Calculated properties

tetragonal SrTiO3 was studied in DFT-PBEsol, where its cell volume equals 235.4 Å³ and its number of formula units Z equals 4.
NbSbO5 (P4/nmm) was studied in MS1, where its unit cell volume (Z = 2) equals 202.9 Å³.
hexagonal niobium selenide NbSe (P-6m2, no. 187) was studied in r2SCAN+rVV10, where its conventional cell volume equals 35.38 Å³, its number of atoms in the cell equals 2 and its volume per atom equals 17.69 Å³.
Within DFT-PBEsol, monoclinic BaBiO3 (C2/m, no. 12) is found to have a volume of the conventional unit cell (Z = 4) of 327.7 Å³.
Within SevenNet-l3i5 (machine-learned potential), Pb3H4Br2 (P-3m1) is found to have a cell volume V (Z = 1) of 229.9 Å³ and a volume per atom of 25.54 Å³.
Within DFT-PBEsol, FeCo4 (I4/mmm) is found to have a cell volume V (Z = 2) of 105.5 Å³ and a volume per atom of 10.55 Å³.
Within DFT-PBEsol, rhombohedral ytterbium lead sulfide YbPbS2 (R-3m, no. 166) is found to have a cell volume V (hexagonal axes) of 283.9 Å³, a number of atoms in the cell of 12 and a volume per atom of 23.66 Å³.
trigonal cesium sodium tin antimonide CsNaSn2Sb2 (P-3m1, no. 164) was studied in DFT-HSE06, where its cell volume equals 216.9 Å³ and its number of formula units Z equals 1.
Within r2SCAN+rVV10, orthorhombic magnesium boride MgB4 (Pnma, no. 62) is found to have a cell volume (Z = 4) of 176.8 Å³.
Within MACE-MPA-0 (machine-learned potential), tetragonal calcium hafnium niobium oxide CaHfNb2O8 (I-4m2, no. 119) is found to have a conventional cell volume (Z = 2) of 340.6 Å³.
Within SevenNet-l3i5 (machine-learned potential), trigonal LaPbSbO6 (P312, no. 149) is found to have a unit cell volume (9 atoms) of 137.8 Å³.
trigonal hafnium zirconium nitride HfZr2N3 (P-3m1, no. 164) was studied in PET-MAD-S 1.6 (machine-learned potential), where its cell volume V equals 72.03 Å³, its number of formula units Z equals 1 and its volume per atom equals 12.00 Å³.